Computed values

When BaIrN (barium iridium nitride) [P42/mmc] is calculated with DFT (r2SCAN), the unscreened intraband plasma energy is 5.21 eV, the smallest eigenvalue of the unscreened plasma frequency tensor is 2.10 eV, the lowest plasmon energy is 11.41 eV, the plasmonic quality factor −ε_1/ε_2 at 633 nm is 0.34 and the solar absorptance of an opaque sample is 46 %.

When Sc3Rh2Au intermetallic [P4/mmm] is calculated with DFT (r2SCAN), the unscreened intraband plasma energy is 5.22 eV, the smallest eigenvalue of the unscreened plasma frequency tensor is 4.73 eV, the lowest plasmon energy is 11.29 eV, the plasmonic quality factor −ε_1/ε_2 at 633 nm is 0.64, the solar absorptance of an opaque sample is 40 % and the luminous transmittance T_lum for a 10 nm thin film is 51 %.

When Ba2MgPt2 [Immm] is calculated with DFT (r2SCAN), the unscreened intraband plasma energy is 4.03 eV, the smallest eigenvalue of the unscreened plasma frequency tensor is 3.23 eV, the lowest plasmon energy is 8.06 eV, the plasmonic quality factor −ε_1/ε_2 at 633 nm is 0.30, the solar absorptance of an opaque sample is 49 % and the luminous transmittance T_lum for a 10 nm thin film is 45 %.

When La3CuAl3 intermetallic [C2/m] is calculated with DFT (r2SCAN), the unscreened intraband plasma energy is 2.49 eV, the smallest eigenvalue of the unscreened plasma frequency tensor is 2.11 eV, the lowest plasmon energy is 12.14 eV, the plasmonic quality factor −ε_1/ε_2 at 633 nm is 0.11, the solar absorptance of an opaque sample is 39 % and the luminous transmittance T_lum for a 10 nm thin film is 20 %.